With PBEsol+DMFT, we obtain for L10 PtCo a Sommerfeld coefficient of 36.22 mJ/(mol K²). Calculations on Au4RhMg2 (space group I4/mmm, #139) with PBEsol+DMFT yield a Sommerfeld coefficient of 5.537 mJ/(mol K²). With PBEsol+DMFT, we obtain for NiFe2Nb (space group P4/mmm, #123) (P = 2.5 GPa) a Sommerfeld coefficient of 35.352 mJ/(mol K²). With PBEsol+DMFT, we obtain for a RhLaPF(100) slab (space group P4/nmm, #129) (3.9 Å thick) a Sommerfeld coefficient of 3.712 mJ/(mol K²). Calculations on Nb (space group Im-3m) (-1% biaxial strain in the (001) plane) with PBEsol+DMFT yield a Sommerfeld coefficient of 3.836 mJ/(mol K²). Measurements on unstrained Nb (Im-3m) find a Sommerfeld coefficient of 7.8 mJ/(mol K²) (normal state, critically selected value, low-temperature calorimetry). With PBEsol+DMFT, we obtain for cubic columbium carbide (NbC) (+1.6% isotropic strain within the (110) plane) a Sommerfeld coefficient of 1.894 mJ/(mol K²). As measured, unstrained NbC (Fm-3m) has a Sommerfeld coefficient of 2.84 mJ/(mol K²) (nearly stoichiometric, composition closest to 1:1). Calculations on CoRhCaP2 (space group I-4m2, #119) with PBEsol+DMFT yield a Sommerfeld coefficient of 9.625 mJ/(mol K²). Calculations on LaCrB4 (space group Cmmm) with PBEsol+DMFT yield a Sommerfeld coefficient of 1.164 mJ/(mol K²).